r2SCAN predicts that Zn₂Co₃Ge₂ (No. 166) has a unit-cell volume (hexagonal axes, Z = 3) of 264.6 Å³.